We ran DFT-r2SCAN on Ba1 Ca1 Hf1 O6 Zr1 (F-43m) and found that its average net Bader charge per Ba atom is 1.57 e, its average net Bader charge per Ca atom is 1.67 e, its average net Bader charge per Hf atom is 2.69 e, its average net Bader charge per Zr atom is 2.66 e and its average net Bader charge per O atom is -1.43 e.

We ran r²SCAN+U on Ba2UCmO6 (Fm-3m) and found that its average net Bader charge per Ba atom is 1.60 e, its average net Bader charge per U atom is 2.75 e, its average Bader charge of Cm is 2.07 e and its average net Bader charge per O atom is -1.34 e.

We ran DFT-r2SCAN on B24 C1 Li2 (P-4n2) and found that its average net Bader charge per Li atom is 0.86 e, its average net Bader charge per B atom is 0.02 e and its average net Bader charge per C atom is -2.26 e.

When intermetallic Cu5Au7Sn (Imm2) is calculated with DFT-r2SCAN, the average net Bader charge per Cu atom is 0.27 e, the average net Bader charge per Au atom is -0.31 e and the average net Bader charge per Sn atom is 0.82 e.

When the rhodium copper boride Rh3CuB2 (C2/m) is calculated with DFT-r2SCAN, the average net Bader charge per Rh atom is -0.18 e, the average net Bader charge per Cu atom is 0.18 e and the average net Bader charge per B atom is 0.19 e.

When Na2MgCl4 (Pbam) is calculated with DFT-r2SCAN, the average net Bader charge per Na atom is 0.89 e, the average net Bader charge per Mg atom is 1.74 e and the average net Bader charge per Cl atom is -0.88 e.

When LaY2ScAs4 (P2/m) is calculated with r²SCAN+rVV10, the average net Bader charge per La atom is 1.63 e, the average net Bader charge per Y atom is 1.81 e, the average net Bader charge per Sc atom is 1.71 e and the average net Bader charge per As atom is -1.74 e.

When the zinc chromium oxide Zn2Cr2O7 (C2/c) is calculated with r²SCAN+U, the average net Bader charge per Zn atom is 1.43 e, the average net Bader charge per Cr atom is 2.14 e and the average net Bader charge per O atom is -1.02 e.

When the hafnium silicide Hf3Si2 (P4/mbm) is calculated with DFT-r2SCAN, the average net Bader charge per Hf atom is 1.13 e and the average net Bader charge per Si atom is -1.70 e.

We ran DFT-r2SCAN on intermetallic CaLaNi (Cmcm) and found that its average net Bader charge per Ca atom is 0.86 e, its average net Bader charge per La atom is 0.40 e and its average net Bader charge per Ni atom is -1.26 e.

We ran DFT-r2SCAN on L21 TmPd2In and found that its average net Bader charge per Tm atom is 1.66 e, its average net Bader charge per Pd atom is -0.96 e and its average net Bader charge per In atom is 0.26 e.

We ran DFT-r2SCAN on intermetallic YMg8Zn4 (I4/mmm) and found that its average net Bader charge per Y atom is 1.31 e, its average net Bader charge per Mg atom is 1.21 e and its average net Bader charge per Zn atom is -2.54 e.